Computed values

1. polar orthorhombic ZrO2: r2SCAN unit-cell volume 136.7 Å³, number of atoms in the cell 12
2. BaLaCuGaO5 (Fmm2, No. 42): r2SCAN unit-cell volume (72 atoms) 979.2 Å³, volume per atom 13.60 Å³
3. CaBi2S4 (Cmcm): r²SCAN+D4 unit-cell volume 698.4 Å³, number of atoms in the cell 28
4. In2Al3AsP4 (R3m, No. 160): r2SCAN unit-cell volume (hexagonal axes) 689.7 Å³, number of atoms in the cell 30
5. La6C2BiSb (Fm-3m, No. 225): SOGGA unit-cell volume 1069 Å³, number of atoms in the cell 40, volume per atom 26.72 Å³
6. Hf3Zr3ReBi2 (Amm2, No. 38): r2SCAN unit-cell volume (18 atoms) 406.8 Å³, volume per atom 22.60 Å³
7. CsAlTe2 (C2/c): PET-MAD-S 1.6 (machine-learned potential) unit-cell volume 667.3 Å³, number of atoms in the cell 16, volume per atom 41.70 Å³
8. InGa2As2Sb (Cm, No. 8): PBEsol (remark: doubtful: it relaxed to a cell whose proportions differ from the given one's by over 8%) unit-cell volume (Z = 2) 315.8 Å³, volume per atom 26.32 Å³
9. Mo2WPt6CuNi2 (Cmmm, No. 65): PBEsol unit-cell volume (Z = 2) 335.0 Å³
10. RbAuH3 (I4/mmm, No. 139): BLYP unit-cell volume 379.5 Å³, number of atoms in the cell 20
11. L21 Co2TaAl: r2SCAN unit-cell volume (Z = 4) 207.5 Å³
12. Li3As (P6/mmm, No. 191): PBE+D3(BJ) unit-cell volume 83.19 Å³, number of atoms in the cell 4
13. ordered TiGe0.125Si0.875 (P-1, No. 2): r2SCAN unit-cell volume (32 atoms) 476.2 Å³, volume per atom 14.88 Å³
14. SnSiO4 (C2221): SevenNet-l3i5+D3(BJ) (machine-learned potential) unit-cell volume 367.1 Å³, number of formula units Z 4
15. LaS2 (Pnma, No. 62): r2SCAN unit-cell volume (Z = 8) 559.7 Å³, volume per atom 23.32 Å³
16. BaPbMnZn2As2O2 (I4mm, No. 107): r2SCAN unit-cell volume 335.9 Å³, number of atoms in the cell 18, volume per atom 18.66 Å³
17. VWN2 (P-6m2): PET-OMat-S (machine-learned potential) unit-cell volume (Z = 1) 38.22 Å³, volume per atom 9.555 Å³
18. Ti5Ge3Se (P63/mcm): r2SCAN unit-cell volume 288.3 Å³, number of atoms in the cell 18
19. Ca2MgO3 (P-3m1): LDA unit-cell volume (6 atoms) 70.10 Å³
20. GeSb2Se4 (I-4m2, No. 119): MACE-MPA-0 (machine-learned potential) unit-cell volume (Z = 2) 371.1 Å³
21. Na2Ag2TeSe (P4mm): PBE unit-cell volume 145.9 Å³, number of atoms in the cell 6
22. Lu2B (Fm-3m): PBEsol+U unit-cell volume (Z = 4) 234.3 Å³
23. CsNa2As (R3m, No. 160): PBEsol unit-cell volume (hexagonal axes, 12 atoms) 433.4 Å³
24. ScIr2O6 (P-31m): r2SCAN unit-cell volume 102.0 Å³, number of atoms in the cell 9
25. La3Cu2In9 (Immm): r2SCAN unit-cell volume 693.8 Å³, number of atoms in the cell 28
26. ScAlO3 (R3c, No. 161): AM05 unit-cell volume (hexagonal axes, 30 atoms) 294.9 Å³
27. MgSe (P42/mnm): r2SCAN unit-cell volume 219.2 Å³, number of atoms in the cell 8
28. B4N3P (P-6m2, No. 187): r²SCAN+D3(BJ) unit-cell volume 85.65 Å³, number of atoms in the cell 8
29. GaAl3SbAs3 (P3m1, No. 156): MS1 unit-cell volume 198.5 Å³, number of atoms in the cell 8
30. rock-salt NaF (Fm-3m, No. 225): PET-OMAD-S (machine-learned potential) unit-cell volume (Z = 4) 100.4 Å³
31. Ni2Fe3Co2 (Imm2, No. 44): PBEsol unit-cell volume (Z = 2) 151.0 Å³
32. Cu2PtI3 (Imm2): r2SCAN unit-cell volume 331.1 Å³, number of formula units Z 2, volume per atom 27.59 Å³